Calculated properties

With r²SCAN, we obtain for BiFeO4 (space group I41md) an E<sub>hull</sub> of 78 meV per atom, an E<sub>coh</sub> of 4.23 eV atom⁻¹, a N(E<sub>F</sub>) of 0.04 per eV per atom, a Sommerfeld constant without mass enhancement of 0.60 mJ/(mol K²), a ρ<sub>calc</sub> of 7.52 g/cm3 and an E<sub>form</sub> (SOC) of -1.104 eV atom⁻¹.